Simulation summary

[r2SCAN+D3(BJ)] C10H6O2 in #2: volume of the conventional unit cell (36 atoms) = 350.6 Å³, volume per atom = 9.738 Å³
[PBEsol] Sr4Zn2Sb3P in Cm: unit-cell volume (20 atoms) = 585.6 Å³
[r2SCAN] RbCsI2O6 in #6: unit cell volume = 196.9 Å³, number of formula units Z = 1
[HSE06] LaSi5 in #71: conventional cell volume = 221.9 Å³, number of atoms in the cell = 12, volume per atom = 18.49 Å³
[PET-OMAD-S (machine-learned potential)] ordered Ge0.75Si0.25 in #115: volume of the conventional unit cell (4 atoms) = 87.85 Å³
[vdW-DF-cx] Ca18Ga17BSe18S27 in P3m1: volume of the conventional unit cell (81 atoms) = 1921 Å³, volume per atom = 23.72 Å³
[PET-OMAD-S (machine-learned potential)] Co3Si in #194: volume of the unit cell = 80.66 Å³, number of atoms in the cell = 8, volume per atom = 10.08 Å³
[PBEsol] NaLiSrSe2 in P3m1: unit-cell volume = 125.7 Å³, number of formula units Z = 1
[SCAN+rVV10] Mg4SSe2Te in #121: conventional cell volume = 425.3 Å³, number of formula units Z = 2, volume per atom = 26.58 Å³
[r2SCAN] Zn2Al2S5 in P21: cell volume = 373.9 Å³, number of atoms in the cell = 18
[HSE06] TlNbO4 in P2/c: volume of the unit cell = 152.4 Å³, number of atoms in the cell = 12, volume per atom = 12.70 Å³
[AM05] jadarite (NaLiHSiB3O8): unit cell volume = 608.4 Å³, number of atoms in the cell = 60
[r2SCAN] Ca2Mg3Ga2 in #12: cell volume = 342.6 Å³, number of atoms in the cell = 14
[r2SCAN] Lu in P63/mmc: unit cell volume (2 atoms) = 57.97 Å³, volume per atom = 28.99 Å³
[PBE] FeP in #131: unit cell volume = 49.24 Å³, number of formula units Z = 2
[r2SCAN] MnRu3 in #194: cell volume = 107.8 Å³, number of atoms in the cell = 8, volume per atom = 13.47 Å³
[r2SCAN] Ti5Zn2GaN2 in #187: unit cell volume = 136.9 Å³, number of formula units Z = 1
[SevenNet-l3i5 (machine-learned potential)] MoFeP2 in #164: cell volume V (4 atoms) = 54.36 Å³
[rVV10] ScInTe3 in Cmc21: conventional cell volume (20 atoms) = 677.5 Å³, volume per atom = 33.87 Å³
[PET-OMat-S (machine-learned potential)] ScAl2N3 in I-4m2: conventional cell volume (12 atoms) = 142.9 Å³
[PBEsol] C14 Be2Fe: conventional cell volume = 99.53 Å³, number of atoms in the cell = 12
[r2SCAN] VSi2 in #139: unit cell volume = 75.30 Å³, number of formula units Z = 2
[r2SCAN+rVV10] Er2RhAs2 in P63/mmc: unit-cell volume (Z = 2) = 203.0 Å³
[r2SCAN] La3Pb in #221: unit cell volume (Z = 1) = 131.3 Å³, volume per atom = 32.83 Å³